{"compound": "CoRuFe16", "space_group": "#12", "method": "GGA-PBEsol", "DOS within ~0.4 eV of EF [states/eV per atom]": 1.601}
{"compound": "K2Cu2PuTe4", "space_group": "#12", "method": "r²SCAN+rVV10", "copper 3d density of states at the Fermi energy per eV per copper atom": 0.17, "plutonium 6d density of states at the Fermi energy per eV per plutonium atom": 0.063, "plutonium 5f density of states at the Fermi energy per eV per plutonium atom": 3.09, "tellurium 5s density of states at the Fermi energy per eV per tellurium atom": 0.003, "tellurium 5p density of states at the Fermi energy per eV per tellurium atom": 0.20}
{"compound": "Cd3(AsO4)2", "space_group": "#14", "method": "HSE06 hybrid DFT", "calculated E_gap [eV]": 3.4}
{"compound": "a-In2O3-MgO-SnO2-HfO2 (27.9 mol% SnO2, 21.2 mol% In2O3 and 15.8 mol% HfO2, balance MgO)", "method": "r²SCAN+rVV10", "remark": "a learned potential made the glass", "average BEC of Hf [e]": 4.73, "average BEC of In [e]": 3.26, "average BEC of Mg [e]": 2.10, "average BEC of O [e]": -2.13, "average BEC of Sn [e]": 3.93}
{"compound": "Li3RaP2", "space_group": "#12", "method": "r²SCAN+SOC", "magnitude of the valence-band spin splitting [meV]": 0.00, "valence-band spin-splitting constant [eV Å]": 0.00, "conduction-band spin splitting [meV]": 0.00, "spin-splitting parameter α of the conduction band [eV Å]": 0.00}
{"compound": "Ag(BF4)2", "space_group": "#12", "method": "r²SCAN+rVV10", "net magnetization [μ_B/atom]": 0.1}
{"compound": "Mg2AuInS4", "space_group": "#121", "method": "r2SCAN meta-GGA", "density of states effective mass for electrons [m₀]": 0.21, "300 K effective density of conduction-band states NC [per cm³]": 2.4e+18, "energy difference between the first and second conduction bands [eV]": 1.86, "hole effective mass mh* [m₀]": 1.4, "valence band DOS mass [m₀]": 4.4, "effective density of states in the valence band at room temperature [per cm³]": 2.3e+20}
{"compound": "BAs", "space_group": "P63mc", "method": "HSE06 hybrid DFT", "calculated E_gap [eV]": 1.9, "experiment": "BAs (cubic, F-43m): band gap = 1.81 eV"}
{"compound": "SrS2", "space_group": "I4/mcm", "system": "electrons", "method": "HSE06+SOC", "max. power factor/τ (T = 300 K) [×10¹⁰ W/(m K² s)]": 22, "max. power factor/τ (T = 600 K) [×10¹⁰ W/(m K² s)]": 70, "max. power factor/τ (T = 900 K) [×10¹⁰ W/(m K² s)]": 120}
{"compound": "NaPaNp2O8", "space_group": "#5", "method": "r2SCAN meta-GGA", "minimum Np–O interatomic distance [Å]": 2.00, "minimum Pa–O interatomic distance [Å]": 2.15, "minimum Na–O interatomic distance [Å]": 2.35}
{"compound": "La6CoRh2Pt", "space_group": "R3", "method": "r2SCAN meta-GGA", "free-carrier plasma energy without interband screening [eV]": 2.32, "energy of the lowest-lying plasmon [eV]": 10.45, "plasmonic FOM (−Re ε/Im ε) at 633 nm": 0.02, "absorptance averaged over the solar spectrum in the opaque limit [%]": 44, "light transmittance τv of a 10 nm layer [%]": 25, "width of the hyperbolic region [eV]": 0.00}
{"compound": "Pb3O4", "space_group": "Pbam", "system": "+1.5% uniaxial strain along [010]", "method": "r²SCANh", "calculated E_gap [eV]": 1.9, "experiment": "unstrained Pb3O4 (red lead, P42/mbc): band gap = 2.25 eV"}
{"compound": "Fe2PdPt", "space_group": "#123", "method": "r2SCAN meta-GGA", "cell volume per atom [Å3/atom]": 14}
{"compound": "Ca5P4", "space_group": "#64", "method": "HSE06 hybrid DFT", "calculated smallest direct gap [eV]": 1.74, "calculated energy gap including spin-orbit interaction [eV]": 1.29}
{"compound": "NaMn2O4", "space_group": "#62", "method": "r²SCAN+U", "site magnetic moment (max.) [μB]": 3.31, "ferromagnetic stabilization energy relative to the lowest competing magnetic order [meV per magnetic atom]": 2}
{"compound": "RbKPuF6", "space_group": "#163", "method": "r²SCAN+U", "avg. Bader vol. (Rb) [Å^3]": 27.7, "avg. Bader vol. (K) [Å^3]": 20.2, "avg. Bader vol. (Pu) [Å^3]": 16.7, "avg. Bader vol. (F) [Å^3]": 19.2}